AuScGe (space group No. 186)
functional: PBEsol
magnetic moment per atom: 0.00 Bohr magnetons per atom